Computed values

Q: What does r²SCAN give for TlAl7Te16O44 (P1, #1)?
A: The magnetic moment is 0.00 μB/formula unit.

Task: estimate the r²SCAN+rVV10 result for Cd2BeTe2I2 (C2).
Answer: magnetic moment 0.00 μB/formula unit

Q: What does PBEsol give for FeCoB2 (P1, #1) (remark: another spin order may be lower)?
A: The magnetic moment is 0.73 μB/formula unit.

Q: What does r²SCAN give for MnFe2Ge2 (Pmma)?
A: The magnetic moment is 0.00 μB/formula unit.

Q: What does r²SCAN+rVV10 give for HfTi2N2 (Immm, #71)?
A: The magnetic moment is 0.00 μB/formula unit.

Q: What does HSE06 give for Co5Cu (P-6m2, #187) (remark: doubtful: the run may have ended in a false, metastable or unconverged electronic or spin state; another spin order may be lower)?
A: The magnetic moment is 9.62 μB/formula unit.

Q: What does HSE06 give for ilmenite-type ZnMnO3?
A: The magnetic moment is 3.0 μB/formula unit.

Task: estimate the r²SCAN+rVV10 result for HgZn4Se5 (P21).
Answer: magnetic moment 0.00 μB/formula unit

Q: What does r²SCAN+U give for FeInGaO4 (Imma, #74)?
A: The magnetic moment is 0.00 μB/formula unit.

Q: What does r²SCAN give for LuZrSn4 (I41md, #109)?
A: The magnetic moment is 0.00 μB/formula unit.

Q: What does r²SCAN+rVV10 give for Pd4AuTl2Se2 (P4/mmm, #123)?
A: The magnetic moment is 0.00 μB/formula unit.

Q: What does r²SCAN+rVV10 give for IrAsS3 (P1, #1)?
A: The magnetic moment is 0.00 μB/formula unit.

Task: estimate the r²SCAN result for Ir2Si (Pnma, #62).
Answer: magnetic moment 0.00 μB/formula unit

Task: estimate the LDA result for Na2Ti2As2O (I4/mmm, #139).
Answer: magnetic moment 0.00 μB/formula unit

Q: What does r²SCAN give for YBC (Cmcm, #63)?
A: The magnetic moment is 0.00 μB/formula unit.

Q: What does r²SCAN give for Na7Li5O6 (C2, #5)?
A: The magnetic moment is 0.00 μB/formula unit.